With PBE, we obtain for Nd2MgSiO6 (space group P21/c) (remark: 4f moments left out) a magnetic moment of 0.00 μB per formula unit.